First-principles data

Ag (Fm-3m) by PET-OMAD-S (machine-learned potential) -> unit-cell volume 66.40 Å³, number of atoms in the cell 4
BeTbGeH (P4/nmm) by DFT (r2SCAN) -> volume of the conventional unit cell (Z = 2) 110.2 Å³
CuPt-ordered InAlP2 (R3m) by PBE+D3 -> unit cell volume (hexagonal axes) 277.0 Å³, number of atoms in the cell 12
Co<sub>2</sub>NbTaGe<sub>2</sub> (P-4m2) by DFT (r2SCAN) -> cell volume 91.00 Å³, number of formula units Z 1
NdKO<sub>2</sub> (R-3m) by MACE-MPA-0 (machine-learned potential) -> unit-cell volume (hexagonal axes) 220.4 Å³, number of atoms in the cell 12
ZnMg<sub>3</sub>Te<sub>4</sub> (P-43m) by DFT (r2SCAN) -> cell volume 259.6 Å³, number of formula units Z 1
ZnLi<sub>2</sub>Si<sub>3</sub> (P3m1) by DFT (r2SCAN) -> cell volume V 92.58 Å³, number of formula units Z 1
OsV<sub>2</sub>N (P-6m2) by DFT (r2SCAN) -> conventional cell volume (4 atoms) 45.08 Å³